First-principles data

[r²SCAN] monoclinic Au-Zn-Sn compound AuZn2Sn [Cm]: plasma frequency ωp = 7.12 eV, root-mean-square Fermi velocity = 10.9 ×10⁵ m/s, interconnect figure of merit ρλ = 11.1 ×10⁻¹⁶ Ω m², ωp,min = 6.56 eV, max. plasma freq. = 7.40 eV, resistivity–mean free path product along the best axis = 10.2 ×10⁻¹⁶ Ω m²
[r²SCAN] Y2SnGe2 [P4/mbm]: smallest germanium–germanium separation d_min = 2.52 Å, nearest-neighbour bond length d(Sn–Ge) = 2.96 Å, nearest-neighbour bond length d(Y–Ge) = 2.98 Å
[r²SCAN] monoclinic yttrium platinum silicide (Y3Pt7Si4) [C2/m]: nearest-neighbour bond length d(Pt–Si) = 2.41 Å, nearest-neighbour bond length d(Y–Si) = 2.94 Å
[r²SCAN] tetragonal Co-V-In compound Co2VIn [P4/mmm]: principal EFG component Vzz at the Co site = -3.44 ×10²¹ V/m², η of the EFG at Co = 0.00, magnitude of the Co quadrupole coupling constant = 35.0 MHz, highest-frequency Co NQR line = 7.49 MHz, principal EFG component Vzz at the V site = 2.80 ×10²¹ V/m², η of the EFG at V = 0.00
[r2SCAN+rVV10] C6H6O3 [P-1]: energy above hull (E_hull) = 260 meV/atom, cohesive energy = 4.97 eV atom⁻¹, calculated density = 1.61 g/cm³
[r²SCAN] monoclinic Mg-Ag compound Mg3Ag8 [C2/m]: partial DOS of Ag 4d states at EF per eV and Ag atom = 0.033
[r2SCAN+rVV10] Pm-3m ScPt3(110) on Fm-3m CrN(100) (remark: this method failed a lab check: work of separation): work of separation (WoS) = 2.83 J m-2
[GGA-PBEsol] trigonal cesium potassium lead fluoride (CsKPbF6) [P3m1], -3% biaxial strain in the (0001) plane: lowest q = 0 optical phonon frequency ν_opt (minus sign if imaginary) = -34.21 cm⁻¹, ⟨ε∞⟩ = 2.435, polarization-averaged long-wavelength refractive index = 1.560, birefringence n∥ − n⊥ relative to the optic axis = -0.021
[r²SCAN] orthorhombic lithium lanthanum hafnium nitride (LiLaHf2N4) [Cmcm]: computed band gap = 0.4 eV
[r²SCAN] orthorhombic Tb-Co-Ni compound TbCo2Ni3 [Cmmm]: incompressibility = 154 GPa
[r²SCAN] orthorhombic hafnium rhodium germanide (Hf2Rh5Ge) [Pbam]: bulk resistivity times mean free path along the axis where the product is largest = 42.5 ×10⁻¹⁶ Ω m²
[r2SCAN+rVV10] delafossite PtCoO2 (0001) on top of cubic ZnS (111)B, fit 2: minimum distance across the interface d_min = 2.32 Å, interface dipole (ID) = -0.300 eV